Calculated properties

## TiSiC2 (R3m), -1% biaxial strain in the (0001) plane
DFT (PBEsol) results
strain energy: 3.402 meV per atom
average in-plane stress (σxx + σyy)/2 (tensile > 0): -4.232 GPa

## NaAgSe (P4/nmm)
r²SCAN+rVV10 results
maximum eigenvalue of the hole effective-mass tensor: 1.52 m₀
energy separation to the next band at the valence band maximum: 0.00 eV
minimum interband spacing to the next-higher band over near-edge electron states: 3.01 eV
minimum VB1–VB2 splitting over states near the VBM: 0.00 eV
max(⟨me*⟩, ⟨mh*⟩): 0.64 m₀
e–h directional contrast: 1.9

## zinc-blende InP (F-43m), +1.5% biaxial strain in the (111) plane
MACE-MPA-0 (machine-learned potential) results
strain energy: 4.857 meV per atom
average in-plane stress (σxx + σyy)/2 (tensile > 0): 1.907 GPa

## Al2SbP (P3m1)
DFT (PBEsol) results
Debye temperature derived from elastic moduli: 356.0 K

## CsInO2 (I-42d)
DFT (r2SCAN) results
mean atomic volume: 21.1 Å³/atom

## alpha-ThC2 (C2/c)
r²SCAN+rVV10 results
crystallographic density Dx: 9.14 g/cm3
decomposition energy (negative if stable): -66 meV per atom
cohesive energy of the solid: 7.66 eV/atom
N(EF): 0.33 per eV per atom
experiment: density 8.96 g/cm³ (monoclinic), cohesive energy 7.35 eV per atom (monoclinic, atomization energy from thermochemical data at 298 K)

## V2SiO4 (Fddd)
r²SCAN+U results
crystallographic density Dx: 4.23 g/cm3
decomposition energy (negative if stable): 156 meV per atom

## Ir4SiPd (P-6m2)
PET-OMat-S (machine-learned potential) results
softest optical mode frequency at q = 0 (negative if unstable): -72.93 1/cm